Simulation summary

According to Stillinger-Weber (force field), Hg3Zn3S5Te (P3m1) has a cell volume V of 285.0 Å³ and a number of atoms in the cell of 12.
According to HSE06, ordered GaAs0.75Sb0.25 (Pm) has a cell volume (8 atoms) of 194.3 Å³.
According to r2SCAN, ScWC2 (P63/mmc) has a unit cell volume (Z = 4) of 177.3 Å³ and a volume per atom of 11.08 Å³.
At the r2SCAN level, CsTlCdF6 (Imma) shows a cell volume of 736.2 Å³, a number of formula units Z of 4 and a volume per atom of 20.45 Å³.
According to GFN1-xTB (tight binding), SnSi13 (R3) has a unit cell volume (hexagonal axes) of 944.5 Å³ and a number of formula units Z of 3.
At the r2SCAN level, BaMgF4 (Cmcm) shows a volume of the unit cell (Z = 4) of 338.2 Å³ and a volume per atom of 14.09 Å³.
According to r²SCAN+rVV10, rock-salt BaSe (Fm-3m) has a unit cell volume of 288.6 Å³, a number of formula units Z of 4 and a volume per atom of 36.07 Å³.
At the PET-OMat-S+D3(BJ) (machine-learned potential) level, InSb3SeTe5 (Pm) shows a unit cell volume of 302.4 Å³ and a number of formula units Z of 1.
According to LDA, AuPAs (P3m1) has a unit cell volume (Z = 1) of 51.68 Å³ and a volume per atom of 17.23 Å³.
According to r2SCAN, PON (I41/a) has a conventional cell volume (48 atoms) of 778.6 Å³.
According to PBEsol, Mn2FeS3 (P4/nmm) has a cell volume V of 184.6 Å³ and a number of atoms in the cell of 12.
According to PBEsol, SrNiPdSi (R3m) has a unit cell volume (hexagonal axes) of 233.5 Å³ and a number of formula units Z of 3.
According to r2SCAN, BaSr2Ag12 (Fmmm) has a cell volume of 1431 Å³ and a number of formula units Z of 4.
At the PBEsol level, ZnSnO2 (Pmmn) shows a unit cell volume of 108.9 Å³ and a number of atoms in the cell of 8.
At the PBEsol level, KSmO2 (R-3m) shows a volume of the unit cell (hexagonal axes, Z = 3) of 198.8 Å³ and a volume per atom of 16.57 Å³.
According to PBE+U, Eu2Mn12Co5 (R-3m) has a cell volume (hexagonal axes, Z = 3) of 782.6 Å³.
At the rVV10 level, Hf3AuN (Pm-3m) shows a volume of the unit cell (Z = 1) of 87.22 Å³.
According to PBE, La2Th2GeS5 (Pmn21) has a volume of the conventional unit cell (20 atoms) of 498.8 Å³ and a volume per atom of 24.94 Å³.
According to optB88-vdW, skutterudite CoAs3 (Im-3) has a unit cell volume (Z = 8) of 567.7 Å³.
At the PBEsol level, Nb2Si (I4/mcm) shows a unit cell volume of 191.9 Å³, a number of formula units Z of 4 and a volume per atom of 15.99 Å³.
According to PBEsol, ScZr2Al6 (P6/mmm) has a unit cell volume (Z = 1) of 159.6 Å³.
According to r2SCAN, Sr2SnO4 (Imma) has a cell volume of 946.4 Å³ and a number of atoms in the cell of 56.
At the r2SCAN level, Tl2WO4 (C2) shows a volume of the conventional unit cell (28 atoms) of 552.2 Å³.
According to PBEsol, KLiBi2O6 (R3) has a volume of the unit cell (hexagonal axes) of 410.7 Å³ and a number of formula units Z of 3.
According to AM05, W2RuNi (Pmm2) has a unit-cell volume of 54.99 Å³ and a number of atoms in the cell of 4.
At the r²SCAN0 level, BeCl2 (Pa-3) shows a volume of the unit cell of 1678 Å³ and a number of formula units Z of 24.
According to PBE, BeAl6O10 (P21/c) has a unit-cell volume of 1214 Å³ and a number of atoms in the cell of 136.
At the SevenNet-l3i5 (machine-learned potential) level, CuZnAlAs2 (Pmmm) shows a unit cell volume of 102.3 Å³, a number of atoms in the cell of 5 and a volume per atom of 20.46 Å³.
According to r2SCAN, RhZn13 (C2/m) has a volume of the conventional unit cell (Z = 2) of 399.0 Å³.
According to r²SCAN+rVV10, Al2Sn3N4 (P-3m1) has a volume of the conventional unit cell of 130.9 Å³, a number of atoms in the cell of 9 and a volume per atom of 14.54 Å³.
At the r2SCAN level, Sc6Rh30Ge19 (P-3) shows a conventional cell volume of 842.6 Å³ and a number of formula units Z of 1.
According to PBEsol, In3PAs2 (C222) has a conventional cell volume (24 atoms) of 650.8 Å³.